DFT results

With HSE06+D3, we obtain for foordite (SnNb₂O₆) a volume of the conventional unit cell (36 atoms) of 453.2 Å³. Calculations on ZnAl₂S₄ in R3 with r2SCAN yield a volume of the conventional unit cell (hexagonal axes, Z = 9) of 1701 Å³. With SevenNet-l3i5+D3(BJ) (machine-learned potential), we obtain for monoclinic HfO₂ a volume of the conventional unit cell (12 atoms) of 137.8 Å³. With r2SCAN, we obtain for ZrOsTe in F-43m a volume of the conventional unit cell (Z = 4) of 253.2 Å³ and a volume per atom of 21.10 Å³.